DFT results

SCAN predicts that VMoPtNi (space group Pmmm) has a volume of 13.2 Å³/atom.

r²SCAN gives Ti8Al4C3O (space group P-3m1) a states at the Fermi level per eV per atom of its element (Ti 3d) of 0.57, a states at the Fermi level per eV per atom of its element (Al 3p) of 0.12, a states at the Fermi level per eV per atom of its element (C 2p) of 0.025 and a states at the Fermi level per eV per atom of its element (O 2p) of 0.10.

r2SCAN+D3(BJ) predicts that AtIBr2 (space group Cmc21) has a volume of 39.9 Å³/atom.

GGA-PBEsol predicts that UPdSn (space group P6/mmm) has an elastic Debye temperature of 244.7 K.

r²SCAN gives CsAcSe2 (space group P63/mmc) a bulk modulus of 31 GPa.

r2SCAN+rVV10 gives CaNiBi2 (space group P4/nmm) a mean Bader charge (Ca) of 1.37 e, a mean Bader charge (Ni) of -0.35 e and a mean Bader charge (Bi) of -0.51 e.

r²SCAN predicts that Gd3(BO3)2F3 (space group C2/c) has a gap slope with pressure of 43.9 meV/GPa, a calculated gap slope with log volume of -5.89 eV, a calculated least direct gap slope with log volume of -6.11 eV, a log moment slope with log volume of 0.01 and a hydrostatic bulk modulus of 134 GPa.

r²SCAN gives the (010) surface of Co3Ga2Ge (space group Cmmm) (ending in Ga over Co) a moment within spheres of topmost atoms (Co) of 0.74 μB.